- RbB₂F₇ (space group C2, No. 5): PBE0 theoretical min. direct gap 10.83 eV, crystal density 2.15 g/cm^3
- Na2SnBi (space group P4/mmm): DFT (PBEsol) formation energy per atom -0.24 eV atom⁻¹
- hexagonal close-packed Lu: PBE+SOC average DOS within approximately ±0.2 eV of the Fermi level 1.606 states/eV per atom, average electron speed at the Fermi level 3.174 10⁵ m/s
- Zn₂SnSiSb₄ (space group I-4, No. 82), start: r²SCAN: G₀W₀@r2SCAN minimum direct G0W0 band gap (r2SCAN starting point) 0.88 eV, r2SCAN-based G0W0 direct–fundamental gap difference 0.00 eV
- SrAlGe (space group P-6m2, No. 187): DFT (PBEsol) formation energy per atom -0.50 eV atom⁻¹
- ZnGeN₂ (space group R-3m, No. 166), -3.6% equibiaxial strain in (0001): DFT (PBEsol) lattice strain perpendicular to the (0001) planes 1.640 %
- CrVO₄ (space group Cc, No. 9): HSE06+D3 largest local moment 2.38 μB, magnetisation μ0M 0.59 T, magnetic energy difference ΔE = E_other − EFM (lowest-energy other order) 2 meV per magnetic atom; vs experiment: CrVO4 (CrVO4 type, Cmcm): ordered moment 2.1 μB (for Cr, neutron diffraction)
- RbLiCu₂Cl₄ (space group I222, No. 23): r2SCAN+rVV10 formation energy per atom -1.40 eV atom⁻¹